Calculated properties

* Li2WF6 (No. 136): r2SCAN+U ΔH_f -2.96 eV per atom